Computed values

r2SCAN+rVV10 run on ordered SrBr1.6Cl0.4 (space group #85) finished: volume of the conventional unit cell = 908.4 Å³, number of atoms in the cell = 30, volume per atom = 30.28 Å³
MACE-MPA-0 (machine-learned potential) run on AlAs (space group P63mc) finished: cell volume V = 74.20 Å³, number of formula units Z = 2